DFT results

With strained cells' levels (r²SCAN, without spin-orbit coupling), we obtain for stannite Cu₂HgGeS₄ (I4̄2m, No. 121) an electron deformation potential of 5.6 eV.
Calculations on NaLi₂BaYCd₂Sb₄ (P2₁/m, No. 11) (temperature: 600, bands: hse06, carriers: electrons, doping: 19) with strained cells' levels (r²SCAN, without spin-orbit coupling) yield an electron deformation potential of 1.1 eV.
With strained cells' levels (r²SCAN, without spin-orbit coupling), we obtain for Sc₆MoO₁₂ (R3̄, No. 148) an electron deformation potential of 1.2 eV.